First-principles data

| crystal | symmetry | theory | shear modulus G [GPa] | elastic modulus (E) [GPa] | Poisson's coefficient ν | volumetric mass density [g/cc] | hydrostatic bulk modulus [GPa] | universal anisotropic index |
|---|---|---|---|---|---|---|---|---|
| GeB4O7 | Pmn21 | r2SCAN | 127 | 292 | 0.15 | 3.81 | 139 | 0.11 |
| Sr₂CuMnO₃S | P4/nmm, tetragonal | r2SCAN | 56.1 | 142 | 0.27 | 5.29 | 99.7 | 0.22 |